Simulation summary

compound & symmetry & system & method & remark & result \\
\hline
C$_5$H$_8$CuO$_5$ & P2$_1$/c, monoclinic & - & r2SCAN+rVV10 & - & in-plane effective electron mass m*$_e$,∥ 13 m₀; electron effective mass m$_n$* (density of states) 11 m₀; effective density of states in the conduction band at room temperature 8.6e+20 per cm³; spacing of the two lowest conduction bands in the spin channel of the CBM 0.00 eV; exchange splitting between the conduction band minima of the two spin channels 2.39 eV; m$_h$* 49 m₀ \\
RaBrF & P4/nmm & - & r2SCAN+rVV10 & - & electric field gradient V$_{zz}$ at F -0.43 ×10²¹ V/m²; EFG asymmetry parameter η at the F site 0.00 \\
(10$\bar{1}$1)-oriented Al$_2$GaAgSc$_4$ surface & R$\bar{3}$m, rhombohedral & outermost layer Ag, subsurface Sc and, on the other side, outermost layer Sc, subsurface Al, Sc and Ga & DFT-r2SCAN & - & avg. surface energy γ$_s$ 1.54 J/m²; tensile surface stress averaged over both faces and all in-plane directions 1.4 N/m \\
Mg$_2$SrAs$_2$ & P$\bar{3}$m1, trigonal & - & HSE06 with spin–orbit coupling & - & relaxation-time-normalized electrical conductivity of the undoped crystal at 900 K 0.00012 ×10¹⁸ per Ω m s \\
tungstia (WO$_3$) & P2$_1$/c, monoclinic & Al interstitial (Al$_{\mathrm{i}}$), in the growth that favours it most & r2SCAN with HSE06 band edges & further charges may be stable & formation energy with the Fermi level at midgap -2.11 eV \\
dimolybdenum trioxide (Mo$_2$O$_3$) & R$\bar{3}$c, rhombohedral & - & r2SCAN+U & - & crystal elongation from the Wulff construction 1; ECS flatness 1.12; percentage of total facet area from the dominant form in the equilibrium morphology 54 %; area-averaged γ of the equilibrium crystal shape (ECS) 1.62 J/m²; formation energy at a particle size of 5 nm -1.766 eV/atom; ECS sphericity 0.91 \\
AuAgO$_2$ & P2$_1$/c, monoclinic & N substituting for O (N$_{\mathrm{O}}$), in equilibrium with the phases into which the crystal would decompose & r2SCAN with HSE06 band edges & - & formation energy (charge 0, Fermi level at VBM) 3.57 eV; formation energy (charge -1, Fermi level at VBM) 4.93 eV \\
CuRuCaSi$_2$ & F222, orthorhombic & F222 order & vdW-DF2 & - & DOS near E$_F$ (about ±0.4 eV) 0.469 states/eV per atom \\
Ir$_4$Zr$_3$Sc & Pmmm, orthorhombic & - & DFT-r2SCAN & - & ε″ (interband, 0.5 eV) 38; ε″ (interband, 0.75 eV) 30; ε″ (interband, 1 eV) 23; ε″ (interband, 1.25 eV) 20; ε″ (interband, 1.5 eV) 20; ε″ (interband, 2 eV) 21 \\
TiSr$_6$O$_8$ & Fm$\bar{3}$m, cubic & Ti self-interstitial (Ti$_{\mathrm{i}}$), in the growth that favours it most & r2SCAN with HSE06 band edges & further charges may be stable & formation energy (charge +4, Fermi level at VBM) -12.92 eV; formation energy (charge +3, Fermi level at VBM) -10.55 eV; formation energy (charge +2, Fermi level at VBM) -6.89 eV \\
InSb$_3$S$_6$ & Cmc2$_1$, orthorhombic & - & HSE06+D3 & - & computed minimum vertical gap between the valence and conduction bands 2.02 eV; mass density 4.59 g/cc; signed distance to the hull of all other phases (positive above) 117 meV per atom \\
ordered Ba$_{0.5}$Sr$_{0.5}$F$_2$ & P4/mmm, tetragonal & at 300 K & DFT-r2SCAN & - & cubic anharmonicity of the forces at classical thermal amplitudes as a percentage of the harmonic term 22; 100 × τ$_{4ph}$⁻¹/τ$_{total}$⁻¹ for heat-carrying modes 9; wave-like tunneling share of κ$_L$ in percent 4 \\
(103)-oriented Rh$_4$La$_3$Ge$_4$ surface & Immm, orthorhombic & - & DFT-r2SCAN & - & vacuum work function 3.26 eV \\
PdAl4Si & I41/amd & (110) surface, 10.5 Å film & DFT-HSE06 & - & computed band-gap energy 0.00 eV \\
Sc6Ni2Rh & Immm & - & DFT-r2SCAN & - & ε″ (interband, 0.5 eV) 59; ε″ (interband, 0.75 eV) 40; ε″ (interband, 1 eV) 27; ε″ (interband, 1.25 eV) 29; ε″ (interband, 1.5 eV) 27; ε″ (interband, 2 eV) 24 \\
U$_3$NaRb$_3$S$_8$ & R$\bar{3}$m, rhombohedral & - & r2SCAN+rVV10 & - & modulus of the U atomic spin moment with SO coupling 1.78 μ_B; total m$_s$ (with SOC) 5.67 μB per formula unit \\
Bi$_3$SbO$_7$ & P$\bar{1}$, triclinic & electrons & HSE06 with spin–orbit coupling & - & Seebeck coefficient (1e+18 cm⁻³ doping, 900 K) -690 uV/K; Seebeck coefficient (1e+19 cm⁻³ doping, 900 K) -492 uV/K; Seebeck coefficient (1e+20 cm⁻³ doping, 900 K) -296 uV/K; Seebeck coefficient (1e+21 cm⁻³ doping, 900 K) -114 uV/K \\
CaLaAu4 & I-4m2 & - & DFT-r2SCAN & - & absorption cross section per unit volume of a small sphere in water from 400 to 700 nm 28 μm²/μm³; absorption cross section per unit volume of a small sphere in water from 700 to 1350 nm 7.1 μm²/μm³ \\
Pd$_2$Co & I4/mmm, tetragonal & - & DFT-r2SCAN & - & absorption cross section per unit volume of a small sphere in water from 400 to 700 nm 15 μm²/μm³; absorption cross section per unit volume of a small sphere in water from 700 to 1350 nm 3.6 μm²/μm³ \\
ScAu$_2$FeO$_6$ & C2/c, monoclinic & - & r2SCAN+U & - & closest Fe–O contact distance 1.94 Å; closest Au–O contact distance 1.97 Å; closest Sc–O contact distance 2.02 Å \\
cubic diamond (carbon) & - & S–C complex (S$_{\mathrm{C}}$–C$_{\mathrm{i}}$) & DFT-HSE06 & the host may rearrange around S_C–C_i(-1) & binding energy of the complex (positive means attraction) for Fermi energy at the conduction band edge 5.48 eV \\
Ti$_5$Sc$_7$Mg$_6$S$_{24}$ & P$\bar{3}$m1, trigonal & - & DFT-r2SCAN & - & cell volume per atom 20.8 Å^3/atom \\
chalcopyrite-type zinc germanium diphosphide & - & holes & HSE06 with spin–orbit coupling & - & Seebeck coefficient (1e+18 cm⁻³ doping, 900 K) 670 uV/K; Seebeck coefficient (1e+19 cm⁻³ doping, 900 K) 472 uV/K; Seebeck coefficient (1e+20 cm⁻³ doping, 900 K) 280 uV/K; Seebeck coefficient (1e+21 cm⁻³ doping, 900 K) 115 uV/K \\
C18H15NO3 & P-1 & - & r2SCAN+rVV10 & - & cell volume per atom 8.9 Å^3/atom \\
VMgO$_3$ & Cmcm, orthorhombic & -2% uniaxial strain along [001] & SCAN+rVV10 & - & computed band-gap energy 1.92 eV \\
CdCuAgSiS$_4$ & I$\bar{4}$, tetragonal & vacancy on the Si sublattice (V$_{\mathrm{Si}}$) & r2SCAN with HSE06 band edges & - & number of unpaired electrons (q = +2) 0.00; number of unpaired electrons (q = -1) 1; number of unpaired electrons (q = -3) 1 \\
Cu$_2$ScLaGe$_2$ & P$\bar{3}$m1, trigonal & - & DFT-HSE06 & - & computed band-gap energy 0.00 eV \\
C$_5$H$_2$F$_4$N$_2$ & P2$_1$/c, monoclinic & - & DFT-HSE06 & - & computed minimum vertical gap between the valence and conduction bands 4.92 eV; computed E$_g$ (with SOC) 4.92 eV \\
C32H36N2 & P-1 & - & r2SCAN+rVV10 & - & energy above hull (E$_{hull}$) 137 meV per atom; cohesive energy E$_c$ 4.90 eV/atom; mass density 1.27 g/cc \\
Sr2Au3Sn4Bi & P-4m2 & - & DFT-r2SCAN & - & computed band-gap energy 0.00 eV \\
Ti$_2$NdLiO$_6$ & Pmc2$_1$, orthorhombic & - & DFT-r2SCAN & - & optical dielectric constant 5.16; ionic dielectric constant 30.2; RI 2.27; optical birefringence 0.093; R (below E$_g$) 0.151; electronic polarizability 15.6 Å³ per formula unit \\
AgBSe$_2$ & P2$_1$, monoclinic & - & r2SCAN+rVV10 & - & b-axis hole mass m$_h$,b 1.0 m₀; m*$_h$ (2° off [10$\bar{1}$]) 2.1 m₀; m*$_h$ (14° off [101]) 3.9 m₀ \\